First-principles data

Crystal, Space group, Method, Result
calcium indium zirconium oxide CaIn₂ZrO₆, R3, r2SCAN meta-GGA, refractive indices for light polarised (across c) 2.055; refractive indices for light polarised (along c) 1.997
AuGeP, C2, r2SCAN meta-GGA, refractive indices for light polarised (at θ = 52° from z and φ = 0° from x) 3.660; refractive indices for light polarised (at θ = 38° from z and φ = 180° from x) 4.768; refractive indices for light polarised (along b) 4.856
silver magnesium gallium telluride AgMg₂GaTe₄, I4̄2m, r2SCAN meta-GGA, refractive indices for light polarised (across c) 2.616; refractive indices for light polarised (along c) 2.563
SrZrGe₂O₇, C2, r2SCAN meta-GGA, refractive indices for light polarised (at θ = 26° from z and φ = 180° from x) 1.833; refractive indices for light polarised (along b) 1.849; refractive indices for light polarised (at θ = 64° from z and φ = 0° from x) 1.877
yttrium silver sulfide YAgS₂, P3m1, r2SCAN meta-GGA, refractive indices for light polarised (across c) 2.490; refractive indices for light polarised (along c) 2.494
Mg₃Si₄O₁₀(O₂), Cc, r²SCAN and r²SCAN+rVV10, refractive indices for light polarised (at θ = 9° from z and φ = 0° from x) 1.533; refractive indices for light polarised (at θ = 81° from z and φ = 180° from x) 1.571; refractive indices for light polarised (along b) 1.573
ordered W₀.₅Mo₀.₅Te₂, Cmm2, r²SCAN and r²SCAN+rVV10, refractive indices for light polarised (along a) 4.231; refractive indices for light polarised (along b) 2.732; refractive indices for light polarised (along c) 4.197
potassium tin oxide K₂SnO₂, P2₁2₁2₁, r2SCAN meta-GGA, refractive indices for light polarised (along a) 1.877; refractive indices for light polarised (along b) 1.898; refractive indices for light polarised (along c) 1.849
La3Si2O7Cl3, P21, r2SCAN meta-GGA, refractive indices for light polarised (along b) 1.881; refractive indices for light polarised (at θ = 10° from z and φ = 180° from x) 1.894; refractive indices for light polarised (at θ = 80° from z and φ = 0° from x) 1.912
MgIn2HfO6, R3, r2SCAN meta-GGA, refractive indices for light polarised (across c) 2.034; refractive indices for light polarised (along c) 1.975
Rb2Se2, P-62m, r2SCAN meta-GGA, refractive indices for light polarised (across c) 1.715; refractive indices for light polarised (along c) 1.997
ordered Ba₀.₅Sr₀.₅CuSF, P4mm, r2SCAN meta-GGA, refractive indices for light polarised (across c) 2.346; refractive indices for light polarised (along c) 2.002